DFT results

Q: What does r²SCAN+rVV10 give for PbTi(BO3)2 (R-3)?
A: The V/N is 11 A^3/atom.

Task: estimate the r²SCAN with HSE06 band edges result for the interface between α-FeSi2 and ZnS(110) (remark: this method failed a lab check: a barrier's change between two contacts on one III–V crystal; this method failed a lab check: a barrier's change between two nitrides or other such compounds on Si or Ge).
Answer: n-type Schottky barrier 1.58 eV and p-type Schottky barrier 1.78 eV

Q: What does r2SCAN meta-GGA give for the strontium nickel phosphide Sr2Ni8P (Amm2)?
A: The plasma frequency ωp is 2.63 eV, the root-mean-square Fermi velocity is 2.52 ×10⁵ m/s, the bulk resistivity × electron mean free path is 20.2 ×10⁻¹⁶ Ω m², the smallest principal plasma frequency is 1.90 eV, the largest principal value of ωp is 3.27 eV and the product of bulk resistivity and mean free path (ρ0λ) along the optimal axis is 13.9 ×10⁻¹⁶ Ω m².

Task: estimate the r2SCAN meta-GGA result for K4(H6TeO6)(P4O12)·2H2O (C2/c).
Answer: tellurium 5s occupation number per atom 0.8, band center ε_5s − E_VBM of occupied Te states -10.02 eV, tellurium 5p occupation number per atom 1.4, band center ε_5p − E_VBM of occupied Te states -5.70 eV, oxygen 2p occupation number per atom 5.0 and band center ε_2p − E_VBM of occupied O states -2.54 eV